{"compound": "K2Se2S", "space_group": "Cmc21", "method": "r²SCAN+rVV10", "average partial charge on potassium by Bader partitioning [e]": 0.80, "average partial charge on selenium by Bader partitioning [e]": -0.60, "average partial charge on sulfur by Bader partitioning [e]": -0.41}